Q: What does DFT-r2SCAN give for CuSiO3·H2O dioptase?
A: The me* (∥ ab) is 39 m₀ and the effective electron mass in the c direction is 45 m₀.

Q: What does r2SCAN+rVV10 give for C17H15N2O2 (space group #9)?
A: The effective electron mass in the b direction is 13 m₀ and the effective electron mass in the c direction is 22 m₀.

Task: estimate the DFT-r2SCAN result for SrIn2N2 (space group P63/mmc).
Answer: me* (∥ ab) 0.16 m₀ and effective electron mass in the c direction 0.080 m₀

Q: What does r2SCAN+rVV10 give for Ba3As4 (space group #43)?
A: The effective electron mass in the a direction is 0.40 m₀, the effective electron mass in the b direction is 0.97 m₀ and the effective electron mass in the c direction is 1.5 m₀.

Task: estimate the DFT-r2SCAN result for Cs2H2As2O7 (space group C2/c).
Answer: electron effective mass at 16° from the normal to the bc plane 0.52 m₀, effective electron mass in the b direction 0.55 m₀ and electron effective mass me* at 16° from c 0.59 m₀

Task: estimate the r2SCAN+U result for VPdF6 (space group #2).
Answer: electron effective mass me* at 43° from c 2.1 m₀, electron effective mass perpendicular to the bc plane 11 m₀ and me* at 43° from b 16 m₀

Q: What does r2SCAN+rVV10 give for TlNaCsSb (space group #160)?
A: The me* (∥ ab) is 0.34 m₀ and the effective electron mass in the c direction is 0.58 m₀.

Q: What does DFT-r2SCAN give for HgRb2O2 (space group #139)?
A: The me* (∥ ab) is 0.96 m₀ and the effective electron mass in the c direction is 1.6 m₀.